Calculated properties

calcium zinc hafnium nitride (CaZnHf2N4) in Cmcm, orthorhombic | r2SCAN meta-GGA | energy separation ΔE to the next valence band: 0.01 eV
Au2AgCuIn intermetallic in R3m, rhombohedral, (11-20) surface plane, 5.9 Å thick film | r2SCAN meta-GGA (remark: doubtful) | density of states within about 0.2 eV of the Fermi energy: 0.266 states/eV per atom
Sr3Pd3Ga intermetallic in C2/m, monoclinic | r2SCAN meta-GGA | stiffness matrix element C11: 61.9 GPa | stiffness matrix element C12: 34.7 GPa | stiffness matrix element C13: 33.2 GPa | stiffness matrix element C22: 76.6 GPa | stiffness matrix element C23: 32.0 GPa | stiffness matrix element C33: 65.0 GPa
hafnium molybdenum silicide (HfMoSi) in Pnma, orthorhombic, (0 0 1) surface plane, top layer Hf, then Si | r2SCAN meta-GGA | surface relaxation Δz of the outer Hf atoms (relative to the slab center, outward positive): -0.15 angstrom
YScPtAu intermetallic in P4mm, tetragonal | r2SCAN meta-GGA | real relative permittivity (n² − k²) at 633 nm: -3.8 | imaginary part of the dielectric constant at a wavelength of 633 nm: 6.7
barium magnesium zinc silicide (BaMgZn2Si2) in P-3m1, trigonal | r2SCAN meta-GGA (remark: metallic, and in good metals electrons carry most of the heat) | bulk-to-shear modulus ratio: 1.63 | compressional wave velocity: 4.83 km/s | shear wave velocity: 2.81 km/s | vm: 3.11 km/s | TD: 335 K | κL,min: 0.76 W m⁻¹ K⁻¹
Pb6S5Te in P2/m, monoclinic, point defect Sb(Te), on 1 of 4 sublattice sites | GGA-PBEsol (remark: doubtful) | energy of substitution: 1.12 eV
amorphous 52.6PbO·21.1BaO·5.3Bi2O3·21.1TeO2 | r2SCAN meta-GGA (remark: a learned potential made the glass) | static dielectric constant ε0: 17.6
strontium nickel hafnium nitride (SrNiHf2N4) in Cmcm, orthorhombic | r2SCAN meta-GGA | density of states at the Fermi energy including spin-orbit interaction: 0.12 per eV per atom
WFe3Pd4 in I4/mmm | r2SCAN meta-GGA | enthalpy of formation: 0.04 eV per atom
magnesium arsenide (MgAs2) in Cmce, orthorhombic | LAK (remark: doubtful: it includes the strain energy of another functional's geometry) | enthalpy of formation: -0.29 eV per atom
vertical ZrNCl/HfSeS heterostructure of monolayers | r2SCAN+rVV10 with HSE06 band edges (remark: this method failed a lab check: barrier for holes) | valence band step from ZrNCl to HfSeS: 1.247 eV